First-principles data

Compound & Space group & Theory & Result \\
\hline
ilmenite-type TlSbO$_3$ & - & r2SCAN+rVV10 and r2SCAN & electron Fröhlich coupling constant 3.75; electron polaron binding energy 162 meV; electron effective mass including polaronic renormalisation 4.4 m_e; Frohlich coupling strength for holes 2.57; polaron binding energy E$_p$ (holes) 109 meV; effective mass of the hole polaron 1.4 m_e \\
KAsO$_3$ & P$\bar{1}$, triclinic & r2SCAN & electron Fröhlich coupling constant 4.27; electron polaron binding energy 153 meV; electron effective mass including polaronic renormalisation 1.7 m_e; average LO phonon energy 34 meV \\
ZnSO4 & Cmcm & r2SCAN & electron Fröhlich coupling constant 2.69; electron polaron binding energy 148 meV; electron effective mass including polaronic renormalisation 0.76 m_e; Frohlich coupling strength for holes 5.33; polaron binding energy E$_p$ (holes) 307 meV; average LO phonon energy 53 meV \\
beta-In$_2$S$_3$ & - & r2SCAN & electron Fröhlich coupling constant 0.663; electron polaron binding energy 24 meV; electron effective mass including polaronic renormalisation 0.21 m_e \\